Calculated properties

Formula	Symmetry	Functional	Unit cell volume (Z = 2) [Å³]
K6HBr3Cl2	C2/m	r²SCAN+rVV10	756.7